DFT results

Formula, Space group, System, Functional, r²SCAN+U Boltzmann transport lattice thermal conductivity κ_lat along [001] at 300 K [W/(m K)], "Fraction of bulk lattice thermal conductivity retained at a grain size of 50 nm (300 K, r2SCAN+U) [%]"
CuRhO2, P6_3/mmc, "temperature: 300, grain: 50", r2SCAN+U, 71.13, 33